| crystal | space group | method | result |
|---|---|---|---|
| C40 NbSi2 | P6222 | r²SCAN | unit cell volume (Z = 3) 131.0 Å³ |
| Li2PdGa | F-43m | PBEsol | volume of the conventional unit cell 216.8 Å³; number of formula units Z 4 |
| rock-salt ScN | Fm-3m | PBEsol | unit cell volume (Z = 4) 89.46 Å³ |
| Mg3ZnIn12 | P4/mmm, tetragonal | r²SCAN | unit cell volume 385.0 Å³; number of formula units Z 1 |
| Mo3TeSSe4 | Cm | r2SCAN+D3(BJ) | volume of the conventional unit cell (18 atoms) 378.3 Å³; volume per atom 21.02 Å³ |
| TaVO5 | I4mm | PBE | unit cell volume (14 atoms) 241.3 Å³ |
| IrCo2GeSi2 | P4mm | LDA | unit cell volume 69.93 Å³; number of formula units Z 1 |
| YRhAl4 | Cmcm, orthorhombic | r²SCAN | unit cell volume (24 atoms) 432.2 Å³ |
| rhombohedral LaGaO3 | - | r2SCAN+D3(BJ)-ATM | conventional cell volume (hexagonal axes) 351.5 Å³; number of atoms in the cell 30 |
| BaB6 | Pm-3m, cubic | PBE | unit-cell volume (7 atoms) 77.77 Å³ |
| zinc-blende ZnS | F-43m | Stillinger-Weber (force field) | conventional cell volume 158.0 Å³; number of formula units Z 4; volume per atom 19.75 Å³ |
| Ga2AlSbAs2 | C222, orthorhombic | PBEsol | unit-cell volume (24 atoms) 475.6 Å³; volume per atom 19.82 Å³ |
| CoPd2ZrO6 | P-1 | r2SCAN+U | conventional cell volume 227.6 Å³; number of formula units Z 2 |
| Hf2GeSiSe2 | P-4m2 | PBE | cell volume V (6 atoms) 112.0 Å³ |
| antiperovskite Sc3InN | Pm-3m, cubic | r²SCAN | unit cell volume (Z = 1) 88.40 Å³ |
| Pb3Ge2Si | P3m1 | PET-OMat-S (machine-learned potential) | unit cell volume 195.7 Å³; number of atoms in the cell 6; volume per atom 32.62 Å³ |